Simulation summary

r²SCAN run on Mn3RhPt4 [Cmmm] finished: states at the Fermi level = 0.59 per eV per atom
r²SCAN+rVV10 run on tetragonal Ca₂LaN [P4/nmm] finished: log moment slope with log volume = 0.91, hydrostatic bulk modulus = 36.0 GPa
r²SCAN+rVV10 run on Ge₀.₇₅Pb₀.₂₅Se [Pnma], random substitutional alloy finished: mixing energy = 17.0 meV/atom, interaction parameter = 0.182 eV per shared site, density = 6.11 g/cm³, volume above Vegard's law = 0.9 %
r²SCAN run on orthorhombic Ba₃ZnGa₄ [Pmmn] finished: mean interband ε2 from 800 to 2500 nm = 19
r²SCAN+U run on TlNiAsO4 [R-3] finished: electrons per atom (filled shells, As 4s) = 0.5, band centre from the valence band top (filled shells, As 4s) = -8.78 eV, electrons per atom (filled shells, As 4p) = 1.2, band centre from the valence band top (filled shells, As 4p) = -4.99 eV, electrons per atom (filled shells, O 2p) = 5.0, band centre from the valence band top (filled shells, O 2p) = -2.74 eV
r²SCAN run on delafossite AuAlO₂ [R3̄m] finished: density = 9.56 g/cm³, energy above competing phases = 12 meV/atom, cohesive energy = 5.24 eV/atom
r²SCAN+rVV10 run on 61.4SnO₂–13.6Al₂O₃–25ZnO glass (mol%) (remark: a learned potential made the glass) finished: density = 5.77 g/cm³
r²SCAN run on tetragonal SrAu₂Si₂ [I4/mmm] finished: electron phonon coupling lambda = 0.48, three lowest branches share of lambda = 33 %, superconducting temperature = 0.65 K, superconducting temperature anisotropic = 0.80 K, superconducting temperature by McMillan's formula = 0.84 K, superconducting temperature by Allen and Dynes formula = 0.86 K
r²SCAN run on tetragonal MgCo₂Al₃ [P4/mmm] finished: absorption of a small sphere in water (400 to 700 nm) = 15 μm²/μm³, absorption of a small sphere in water (700 to 1350 nm) = 5.8 μm²/μm³
HSE06 run on hexagonal BiAuO₂ [P6₃/mmc] finished: computed least direct gap = 2.60 eV, computed band gap with spin-orbit coupling = 0.99 eV, computed least direct gap with spin-orbit coupling = 2.22 eV
PBEsol run on hexagonal ScIr₃B₂ [P6/mmm] finished: shear modulus = 142 GPa, Young's modulus = 363 GPa
r²SCAN+rVV10 shifted to the HSE06 gap run on cubic Cs₂NaNdI₆ [Fm3̄m] finished: onset of direct absorption at 10 per μm = 4.37 eV, direct absorption at 589 nm = 0.00 per μm, efficiency of an ideal solar cell 0.5 μm thick by direct absorption = 0.0 %